Simulation summary

According to r2SCAN, Sc3Ru2Au [P4/mmm] has a unit cell volume of 103.2 Å³ and a number of atoms in the cell of 6.

At the r2SCAN level, Ti2Nb4Al3C3 [C2/c] shows a unit cell volume of 685.4 Å³, a number of formula units Z of 4 and a volume per atom of 14.28 Å³.

According to r2SCAN, Sr2CaWO6 [Pmmn] has a unit cell volume of 285.0 Å³, a number of formula units Z of 2 and a volume per atom of 14.25 Å³.

According to r2SCAN+rVV10, Li4C3 [C2/m] has a conventional cell volume (Z = 2) of 135.1 Å³.